Simulation summary

compound, space group, system, functional, lowest ω_opt(Γ) (< 0 if imaginary) [1/cm]
Ag3VTe4, P-43m, -, PET-OMAD-S (machine-learned potential), 33.76
Al₅Hf, Cmmm, +1% uniaxial strain along [001], HSE06 hybrid DFT, 151.6
Mo₂S₂SeTe, Cm, +1% biaxial strain in the (100) plane, r2SCAN+D3(BJ), 107.9
RuB, P-6m2, -, CHGNet 0.3.0 (machine-learned potential), 248.7